compound  symmetry  case  theory  remark  number of unpaired electrons outside 4f shells in charge state +1  number of unpaired electrons outside 4f shells in charge state 0
GaAl3N4  Pm, monoclinic  Ho_{Ga}  r2SCAN with HSE06 band edges  -  1  0.00
Sr2TiO(PO4)2  Cc, monoclinic  Ho_{Sr}, Wyck. 4a, frac. coords. 0 0.38 0.5  r2SCAN with HSE06 band edges  further charges may be stable  0.00  1